Ca2OsSi2 (Immm)
functional: r²SCAN
magnetic moment: 0.00 μB/formula unit

Rh2MnMg (Fm-3m, no. 225)
functional: r2SCAN-L
remark: not the ground state
magnetic moment: 3.91 μB/formula unit

Ba2Mg (I4/mmm)
functional: vdW-DF3-opt2
magnetic moment: 0.00 μB/formula unit

BaS2C2N2 (C2/c, no. 15)
functional: r²SCAN
magnetic moment: 0.00 μB/formula unit

LiCeO2 (P21/c)
functional: r2SCAN+U
magnetic moment: 1.0 μB/formula unit

VSn3O5 (C2/m, no. 12)
functional: r2SCAN+U+rVV10
remark: the magnetic order is undecided
magnetic moment: 0.00 μB/formula unit

Sc2ZrB4Bi2 (P-3m1, no. 164)
functional: r²SCAN
magnetic moment: 0.00 μB/formula unit

tetragonal BiOCl
functional: r2SCAN+rVV10
magnetic moment: 0.00 μB/formula unit

GaIr4Fe3 (P4/mmm, no. 123)
functional: r²SCAN
magnetic moment: 4.87 μB/formula unit

Ba3Ga6O11(O2) (C2)
functional: r²SCAN
magnetic moment: 0.00 μB/formula unit

ZnAgCr4Te4Se4 (Imm2, no. 44)
functional: r2SCAN+rVV10
remark: another spin order may be lower
magnetic moment: 11.42 μB/formula unit

Cr3FrS5 (C2/m, no. 12)
functional: r²SCAN
magnetic moment: 3.00 μB/formula unit

TiTe (P6_3/mmc, no. 194)
functional: r²SCAN
remark: the magnetic order is undecided
magnetic moment: 0.00 μB/formula unit

Zr7MgSrO16 (P1, no. 1)
functional: r2SCAN0
magnetic moment: 0.00 μB/formula unit

Cr3BSb (Cmcm)
functional: PBE
magnetic moment: 0.00 μB/formula unit

AlBe2LiF8 (C2/m, no. 12)
functional: r²SCAN
magnetic moment: 0.00 μB/formula unit

V3Mn3Sn2 (P-6m2)
functional: PW91
remark: another spin order may be lower
magnetic moment: 3.56 μB/formula unit

Ti2TaNbNi2Al10 (I4/mmm)
functional: HISS
remark: another spin order may be lower
magnetic moment: 6.96 μB/formula unit

Ag2LiO4 (P2/m, no. 10)
functional: r2SCAN+rVV10
magnetic moment: 0.00 μB/formula unit

In2Co (I4/mmm, no. 139)
functional: RPBE
remark: another spin order may be lower
magnetic moment: 0.83 μB/formula unit

NpPb2Tl3Te6 (C2/m, no. 12)
functional: r2SCAN+rVV10
magnetic moment: 3.04 μB/formula unit

FeLaGe3 (I4mm, no. 107)
functional: PBE
magnetic moment: 0.00 μB/formula unit

MoFePb2O6 (I4/m, no. 87)
functional: PBEsol
remark: another spin order may be lower
magnetic moment: 4.0 μB/formula unit

LaGdSi4 (I-4m2, no. 119)
functional: PBEsol
remark: another spin order may be lower
magnetic moment: 6.82 μB/formula unit